DFT results

Within PBEsol+DMFT, RuCd2 (space group P4/mmm) is found to have an electronic heat capacity coefficient of 12.342 mJ/(mol K²).